Computed values

At the PBE+D3(BJ) level, SbB3N4 (Imm2) shows a cell volume V of 208.7 Å³ and a number of formula units Z of 2.
At the r2SCAN level, KMg2BF8 (C2/m) shows a volume of the unit cell (48 atoms) of 730.1 Å³.
At the PET-OMat-S (machine-learned potential) level, AlIrBe4 (F-43m) shows a volume of the unit cell of 229.0 Å³ and a number of atoms in the cell of 24.
According to r2SCAN, Cr3Ba2As2O2 (I4/mmm) has a unit cell volume of 345.1 Å³ and a number of atoms in the cell of 18.
At the r²SCAN+rVV10 level, hexagonal ZnTe (P63mc) shows a volume of the unit cell of 112.9 Å³, a number of formula units Z of 2 and a volume per atom of 28.23 Å³.
According to r2SCAN, ordered Ga0.5Al1.5NAs (Cm) has a cell volume (16 atoms) of 251.2 Å³.
According to HSE12s, CaAuZn2Sn (I4mm) has a unit cell volume (Z = 2) of 219.9 Å³.
At the HSE06 level, CuNiZrSi2 (I-4m2) shows a volume of the conventional unit cell of 138.6 Å³, a number of atoms in the cell of 10 and a volume per atom of 13.86 Å³.
According to SevenNet-l3i5 (machine-learned potential), ordered CoRuGe0.5Si0.5 (P4mm) has a volume of the unit cell of 81.86 Å³, a number of atoms in the cell of 6 and a volume per atom of 13.64 Å³.
According to r2SCAN, FeCrZr (Cmcm) has a volume of the conventional unit cell of 378.5 Å³, a number of atoms in the cell of 24 and a volume per atom of 15.77 Å³.
According to LDA, NaAu (Fm-3m) has a unit cell volume (8 atoms) of 186.1 Å³ and a volume per atom of 23.26 Å³.
According to MACE-MPA-0 (machine-learned potential), V2Ni2ZnO8 (Cmce) has a conventional cell volume of 593.7 Å³ and a number of formula units Z of 4.
At the CHGNet 0.3.0 (machine-learned potential) level, BiFeO3 (R3c) (remark: not the ground state) shows a unit-cell volume (hexagonal axes) of 385.1 Å³, a number of formula units Z of 6 and a volume per atom of 12.84 Å³.
According to PET-OMat-S (machine-learned potential), Mo3TaW4 (Pm) has a volume of the conventional unit cell (Z = 1) of 132.2 Å³.
According to r2SCAN, Cs2H2SSe (P1) has a unit-cell volume (6 atoms) of 196.8 Å³ and a volume per atom of 32.80 Å³.
According to r2SCAN, Zn4BeS5 (I-4) has a conventional cell volume of 368.2 Å³ and a number of atoms in the cell of 20.
At the SevenNet-0 (machine-learned potential) level, HfTi2PbS6 (P4/mmm) (remark: doubtful: it relaxed to a cell whose proportions differ from the given one's by over 8%) shows a conventional cell volume (10 atoms) of 198.6 Å³.
According to CHGNet 0.3.0+D3(BJ) (machine-learned potential), Sn4HfSe10 (P-3m1) has a cell volume V (Z = 1) of 368.0 Å³.
At the r2SCAN level, Ge4TeSeS4 (P1) shows a conventional cell volume of 343.7 Å³, a number of formula units Z of 1 and a volume per atom of 34.37 Å³.
At the MACE-MPA-0 (machine-learned potential) level, Ni5Fe2 (C2/m) shows a conventional cell volume of 157.3 Å³ and a number of formula units Z of 2.
At the PET-OMAD-S+D3(BJ) (machine-learned potential) level, rhombohedral Bi2Se3 (R-3m) shows a unit cell volume (hexagonal axes, 15 atoms) of 398.6 Å³.
According to PBEsol, GaAl3S2Te4 (P1) has a volume of the unit cell of 282.8 Å³, a number of formula units Z of 1 and a volume per atom of 28.28 Å³.
According to r2SCAN, Ca3SrPo4 (Pm-3m) has a volume of the unit cell of 291.5 Å³ and a number of formula units Z of 1.
According to PBEsol, SiC2N4 (Pn-3m) has a unit cell volume of 298.0 Å³ and a number of atoms in the cell of 14.
According to r²SCAN+rVV10, AlInO3 (Pm-3m) has a volume of the conventional unit cell of 48.90 Å³, a number of formula units Z of 1 and a volume per atom of 9.780 Å³.
According to r²SCAN+D3(BJ), Sc4Te3S9 (Cm) has a volume of the conventional unit cell of 648.3 Å³ and a number of formula units Z of 2.
At the r²SCAN+D3(BJ) level, ThOHI (R-3m) shows a volume of the unit cell (hexagonal axes) of 476.3 Å³ and a number of atoms in the cell of 24.
According to r2SCAN, thiospinel Rh2NiS4 has a unit cell volume of 907.8 Å³ and a number of atoms in the cell of 56.
At the PBEsol level, PtNi (R-3m) shows a unit-cell volume (hexagonal axes, Z = 3) of 77.98 Å³ and a volume per atom of 13.00 Å³.
At the r²SCAN+rVV10 level, FeBeTe2 (P-4m2) shows a unit-cell volume (Z = 1) of 99.32 Å³ and a volume per atom of 24.83 Å³.
At the SevenNet-0 (machine-learned potential) level, YNbO4 (I-4m2) shows a unit cell volume (Z = 2) of 183.5 Å³.
At the r2SCAN level, SrO (Pa-3) shows a volume of the conventional unit cell (Z = 8) of 315.2 Å³ and a volume per atom of 19.70 Å³.